Calculated properties

Q: What does r2SCAN+U+rVV10 give for RbBa2CrBr8 (P2/m)?
A: The average Bader volume of Rb is 31.4 Å3, the average Bader volume of Ba is 27.6 Å3, the average Bader volume of Cr is 10.1 Å3 and the average Bader volume of Br is 39.5 Å3.

Task: estimate the r²SCAN result for HfMoCo4 (F-43m).
Answer: average Bader volume of Hf 12.8 Å3, average Bader volume of Mo 16.5 Å3 and average Bader volume of Co 12.3 Å3

Q: What does r²SCAN give for CaTiIr (P4/nmm)?
A: The average Bader volume of Ca is 15.8 Å3, the average Bader volume of Ti is 11.0 Å3 and the average Bader volume of Ir is 39.6 Å3.

Task: estimate the r2SCAN+U result for double perovskite Ca2FeWO6.
Answer: average Bader volume of Ca 11.4 Å3, average Bader volume of Fe 9.2 Å3, average Bader volume of W 8.4 Å3 and average Bader volume of O 12.9 Å3

Task: estimate the r²SCAN result for PdAu3Sn4 (P2/c).
Answer: average Bader volume of Pd 20.4 Å3, average Bader volume of Au 24.1 Å3 and average Bader volume of Sn 20.3 Å3

Task: estimate the r²SCAN result for ScRuPdAl (Pmmm).
Answer: average Bader volume of Sc 9.4 Å3, average Bader volume of Ru 22.0 Å3, average Bader volume of Pd 21.1 Å3 and average Bader volume of Al 8.0 Å3

Task: estimate the r²SCAN result for Ca2NiGa3 (Cm).
Answer: average Bader volume of Ca 14.0 Å3, average Bader volume of Ni 20.4 Å3 and average Bader volume of Ga 23.5 Å3

Task: estimate the r²SCAN result for KLiTmF5 (P21/c).
Answer: average Bader volume of K 18.1 Å3, average Bader volume of Li 3.0 Å3, average Bader volume of Tm 11.4 Å3 and average Bader volume of F 14.4 Å3